DFT results

InGa2Al3Sb6 (space group P3m1) was studied in DFT (r2SCAN), where its volume equals 30.2 Å³/atom.